{"formula": "AgCrF4", "sg": "#14", "xc": "r2SCAN+U", "single-crystal elastic constant C46 [GPa]": -13.9}
{"formula": "HgCo(SCN)4", "sg": "I-4", "xc": "r²SCAN", "single-crystal elastic constant C11 [GPa]": 28.2, "single-crystal elastic constant C12 [GPa]": 6.4, "single-crystal elastic constant C13 [GPa]": 6.9, "single-crystal elastic constant C33 [GPa]": 6.4, "single-crystal elastic constant C44 [GPa]": 4.7, "single-crystal elastic constant C66 [GPa]": 2.7}
{"formula": "BaMnTeO6", "sg": "P312", "xc": "r2SCAN+U and HSE06", "single-crystal elastic constant C11 [GPa]": 215, "single-crystal elastic constant C12 [GPa]": 94.2, "single-crystal elastic constant C13 [GPa]": 56.2, "single-crystal elastic constant C33 [GPa]": 130, "single-crystal elastic constant C44 [GPa]": 37.7, "single-crystal elastic constant C15 [GPa]": -17.5}
{"formula": "Sr2AgF6", "sg": "#2", "xc": "r²SCAN", "single-crystal elastic constant C24 [GPa]": -9.0, "single-crystal elastic constant C25 [GPa]": -0.2, "single-crystal elastic constant C26 [GPa]": 5.3, "single-crystal elastic constant C34 [GPa]": -4.6, "single-crystal elastic constant C35 [GPa]": 1.4, "single-crystal elastic constant C36 [GPa]": 2.0}
{"formula": "ZnMn2O4", "sg": "#8", "xc": "r2SCAN+U", "single-crystal elastic constant C46 [GPa]": 21.6}
{"formula": "BaAgBiSe3", "sg": "#11", "xc": "r2SCAN+rVV10", "single-crystal elastic constant C46 [GPa]": -1.6}
{"formula": "double perovskite Sr2CrSbO6", "sg": "#12", "xc": "r2SCAN+U", "single-crystal elastic constant C11 [GPa]": 312, "single-crystal elastic constant C12 [GPa]": 91.5, "single-crystal elastic constant C13 [GPa]": 110, "single-crystal elastic constant C22 [GPa]": 313, "single-crystal elastic constant C23 [GPa]": 98.4, "single-crystal elastic constant C33 [GPa]": 313}
{"formula": "Mn5SnO8", "sg": "#5", "xc": "r2SCAN+U", "single-crystal elastic constant C11 [GPa]": 193, "single-crystal elastic constant C12 [GPa]": 137, "single-crystal elastic constant C13 [GPa]": 114, "single-crystal elastic constant C22 [GPa]": 209, "single-crystal elastic constant C23 [GPa]": 120, "single-crystal elastic constant C33 [GPa]": 166}
{"formula": "Zr3Al2N", "sg": "P4132", "xc": "r²SCAN", "single-crystal elastic constant C11 [GPa]": 270, "single-crystal elastic constant C12 [GPa]": 87.6, "single-crystal elastic constant C44 [GPa]": 92.0}
{"formula": "Ba2MgBiAs", "sg": "#36", "xc": "r2SCAN+rVV10", "single-crystal elastic constant C11 [GPa]": 68.3, "single-crystal elastic constant C12 [GPa]": 22.2, "single-crystal elastic constant C13 [GPa]": 25.4, "single-crystal elastic constant C22 [GPa]": 52.6, "single-crystal elastic constant C23 [GPa]": 20.9, "single-crystal elastic constant C33 [GPa]": 57.0}
{"formula": "Fe2Rh3Al", "sg": "Cmmm", "xc": "r²SCAN", "single-crystal elastic constant C11 [GPa]": 349, "single-crystal elastic constant C12 [GPa]": 132, "single-crystal elastic constant C13 [GPa]": 158, "single-crystal elastic constant C22 [GPa]": 357, "single-crystal elastic constant C23 [GPa]": 153, "single-crystal elastic constant C33 [GPa]": 327}
{"formula": "Zr5Pt", "sg": "#65", "xc": "r²SCAN", "single-crystal elastic constant C11 [GPa]": 167, "single-crystal elastic constant C12 [GPa]": 66.5, "single-crystal elastic constant C13 [GPa]": 103, "single-crystal elastic constant C22 [GPa]": 166, "single-crystal elastic constant C23 [GPa]": 101, "single-crystal elastic constant C33 [GPa]": 134}